Computed values

Q: What does r2SCAN give for V3Cr2Au (P4/mmm, #123)?
A: The Im ε_inter at ħω = 3 eV is 25 and the Im ε_inter at ħω = 5 eV is 8.9.

Task: estimate the r2SCAN result for Ca(OH)F (Pmn21).
Answer: volume 12.1 Å^3/atom

Q: What does rVV10 give for an isolated sheet of ScSeCl (Pmmn, #59) (1L)?
A: The cleaving energy is 0.28 J/m^2.

Q: What does HSE06 give for lithium guanidinate (P2_1/c, #14)?
A: The calculated energy band gap of an isolated layer is 4.22 eV.

Q: What does r2SCAN+rVV10 give for Fm-3m BaF2(110) on Pnma GeS(100), fit 2?
A: The work of separation per unit area is 0.401 J/m^2, the minimum atom–atom distance between film and substrate is 2.82 Å and the interface dipole barrier is -0.762 eV.

Q: What does r2SCAN give for CaPdAu3 (Cmcm)?
A: The Pd quadrupolar coupling constant C_Q (absolute value) is 109 MHz and the highest NQR transition frequency for Pd is 29.0 MHz.

Task: estimate the r2SCAN result for LaAu3Zn9 (C2/m, #12).
Answer: volume 16.9 Å^3/atom

Task: estimate the r2SCAN result for Sc2GeSe (R-3m).
Answer: λ⟨ω²⟩ (r2SCAN, with any SOC correction) 79 meV² and logarithmic average phonon frequency ω_log 21.8 meV

Q: What does r2SCAN give for magnesium iodate (P2_1, #4)?
A: The high-frequency edge of the phonon DOS is 864 cm⁻¹, the frequency of the highest longitudinal optical (LO) mode at the Γ point is 864 cm⁻¹, the ⟨ω_ph⟩ is 358 cm⁻¹, the equivalent Debye temperature for the first phonon frequency moment is 688 K, the widest phononic band gap is 242 cm⁻¹ and the zero-point energy is 66.7 meV atom⁻¹.

Task: estimate the r2SCAN result for Sr3Zn2Al4 (P-6m2, #187).
Answer: absorption cross section per unit volume of a small sphere in water from 400 to 700 nm 27 μm²/μm³ and absorption cross section per unit volume of a small sphere in water from 700 to 1350 nm 6.5 μm²/μm³

Q: What does r2SCAN+U give for CuV6O15 (P1, #1) (remark: the magnetic order is undecided)?
A: The magnetic moment is 0.05 μB per atom.

Task: estimate the r2SCAN result for VWCr2 (P-3m1, #164).
Answer: volume 13.9 Å^3/atom